Simulation summary

triclinic W2TiMnLi4O12 in P1, no. 1 / r2SCAN+U / electron effective mass for density of states calculations 2.0 mₑ / effective conduction band density of states (300 K) 7.3e+19 per cm³ / splitting between the lowest CB and the next like-spin CB 0.05 eV / mh 9.3 mₑ / hole density-of-states effective mass 11 mₑ / effective valence band density of states (300 K) 9.7e+20 per cm³